Calculated properties

With WC, we obtain for BaNiCu2 in R-3m, no. 166 a unit cell volume (hexagonal axes) of 239.2 Å³ and a number of formula units Z of 3.